Calculated properties

Formula, Space group, Functional, Long-wavelength index of refraction, Optical permittivity ε_opt, Refractive index at 589 nm, Long-wavelength Δn, Δn(589 nm), Vd
C12H10Li2N4O10, P21/m, r2SCAN+rVV10 shifted to the HSE06 gap, 1.74, 3.04, 1.78, 0.421, 0.462, 27